With PBEsol+DMFT, we obtain for Mo2AsN (space group Pmm2) an electronic specific heat coefficient of 6.972 mJ/(mol K²). With PBEsol+DMFT, we obtain for Ti₂Se₃ (space group P2₁/m) an electronic specific heat coefficient of 6.015 mJ/(mol K²). With PBEsol+DMFT, we obtain for Co₃AgPd₂Sb₆ (space group R-3) an electronic specific heat coefficient of 26.51 mJ/(mol K²). With PBEsol+DMFT, we obtain for Co₃Pd₂Ni₃ (space group P3m1) an electronic specific heat coefficient of 184.56 mJ/(mol K²). With PBEsol+DMFT, we obtain for the (110) face of CoCu₈ (space group I4/mmm) (10.6 Å slab) an electronic specific heat coefficient of 31.077 mJ/(mol K²). Calculations on ScCo₄Au (space group F-43m) with PBEsol+DMFT yield an electronic specific heat coefficient of 101.76 mJ/(mol K²). Calculations on Co₅AlCu (space group I4mm) with PBEsol+DMFT yield an electronic specific heat coefficient of 73.22 mJ/(mol K²). Calculations on ScFe₄As₂ (space group P4₂/mnm) with PBEsol+DMFT yield an electronic specific heat coefficient of 51.478 mJ/(mol K²).